{"formula": "SrGe2B2O8(101) slab", "sg": "Pnma, #62", "case": "terminated by 2 O over Sr, from the bulk band edges", "xc": "HSE", "valence band maximum below the vacuum level [eV]": 7.95}
{"formula": "Nb3Bi5O15(010) slab", "sg": "Pnc2, #30", "case": "terminated by O over a half-occupied layer of O and O, from the bulk band edges", "xc": "HSE", "valence band maximum below the vacuum level [eV]": 7.51}
{"formula": "Ag2GeTe3(11-1) slab", "sg": "Cc, #9", "case": "terminated by Ag over Ag and Te, from the bulk band edges", "xc": "HSE", "valence band maximum below the vacuum level [eV]": 5.34}
{"formula": "4H-germanium(0001) slab", "case": "terminated by Ge over Ge, pattern: 1 of 2 that end so, from the bulk band edges", "xc": "HSE", "valence band maximum below the vacuum level [eV]": 4.75, "measured": "Ge (Fd-3m): surface ionisation energy = 4.8 eV (300 K, photoelectric threshold)"}
{"formula": "CuCd2InSe4", "sg": "Cm", "case": "(010) surface, 10.5 Å film", "xc": "GGA-PBEsol", "valence band maximum below the vacuum level [eV]": 4.94}
{"formula": "ZnGaPS", "sg": "R3m", "case": "(11-20) surface, ending in ZnGaPS over ZnGaPS, from the bulk band edges", "xc": "HSE", "valence band maximum below the vacuum level [eV]": 6.04}
{"formula": "ScVO8Se2(001) slab", "sg": "P21/c, #14", "case": "terminated by O2Se over O, from the bulk band edges", "xc": "HSE", "valence band maximum below the vacuum level [eV]": 7.83}
{"formula": "brannerite-type zinc metavanadate(201) slab", "xc": "r²SCAN+rVV10", "valence band maximum below the vacuum level [eV]": 8.45}
{"formula": "AgLaBaTe3(130) slab", "sg": "Cmcm, #63", "case": "terminated by Ag over BaTe, from the bulk band edges", "xc": "r²SCAN+rVV10", "valence band maximum below the vacuum level [eV]": 4.40}
{"formula": "Ru3Zr2Sb2(01-15) slab", "sg": "R3m, #160", "case": "terminated by Zr over Ru and Sb, from the bulk band edges", "xc": "HSE", "valence band maximum below the vacuum level [eV]": 3.35}
{"formula": "ordered Cs0.8K0.2H(11-20) slab", "sg": "R-3m, #166", "case": "6.5 Å thin film", "xc": "GGA-PBEsol", "valence band maximum below the vacuum level [eV]": 2.87}
{"formula": "AlSiO4H phase Egg(10-1) slab", "case": "terminated by O over H, from the bulk band edges", "xc": "HSE", "valence band maximum below the vacuum level [eV]": 8.86}
{"formula": "cadmium diarsenide(110) slab", "sg": "I4122, #98", "case": "terminated by a half-occupied layer of Cd over 2 As, from the bulk band edges", "xc": "HSE", "valence band maximum below the vacuum level [eV]": 4.51}
{"formula": "Zr3As4O20(1-11) slab", "sg": "P-1, #2", "case": "terminated by O over 2 O (out of 3 O), O (out of 3 O) and As, from the bulk band edges", "xc": "HSE", "valence band maximum below the vacuum level [eV]": 9.27}
{"formula": "TaAgCs2Te4(001) slab", "sg": "Fddd, #70", "xc": "r²SCAN+rVV10", "valence band maximum below the vacuum level [eV]": 4.42}
{"formula": "stannite Cu2HgSiTe4", "sg": "I-42m", "case": "(001) surface, ending in half a plane of Cu over 2 Te, from the bulk band edges", "xc": "HSE", "valence band maximum below the vacuum level [eV]": 4.86}
{"formula": "altaite (lead(II) telluride)", "case": "(210) surface plane, terminated by PbTe over PbTe, from the bulk band edges", "xc": "HSE", "valence band maximum below the vacuum level [eV]": 4.83, "measured": "PbTe (Fm-3m): surface ionisation energy = 5 eV (photoemission threshold)"}
{"formula": "MoB2O6", "sg": "Pmn21", "case": "(010) surface", "xc": "r²SCAN+U+rVV10", "valence band maximum below the vacuum level [eV]": 8.12}
{"formula": "ordered AlSb0.125As0.875(100) slab", "sg": "F-43m, #216", "case": "terminated by a half-occupied layer of Al over 4 As, from the bulk band edges", "xc": "r²SCAN", "valence band maximum below the vacuum level [eV]": 5.53}
{"formula": "La4N2Se3(110) slab", "sg": "C2/c, #15", "case": "terminated by LaN over Se, from the bulk band edges", "xc": "r²SCAN+rVV10", "valence band maximum below the vacuum level [eV]": 4.42}
{"formula": "CrAgF7(001) slab", "sg": "Pnma, #62", "case": "terminated by 2 F (out of CrF2) over F, Cr (out of CrF2), F, 2 F, F, Ag, Ag, F, 2 F, F, CrF2, F, F and CrF2, from the bulk band edges", "xc": "HSE", "valence band maximum below the vacuum level [eV]": 10.44}
{"formula": "ZnCaO2(10-10) slab", "sg": "P3121, #152", "case": "11.0 Å thin film", "xc": "PBEsol+D3(BJ)", "valence band maximum below the vacuum level [eV]": 4.61}
{"formula": "Ag3InP2O8(110) slab", "sg": "C2/m, #12", "case": "terminated by AgO (out of AgPO) over P (out of AgPO) and 2 O, from the bulk band edges", "xc": "r²SCAN", "valence band maximum below the vacuum level [eV]": 6.57}
{"formula": "CuSiAsS(11-20) slab", "sg": "R3m, #160", "xc": "r²SCAN", "valence band maximum below the vacuum level [eV]": 5.00}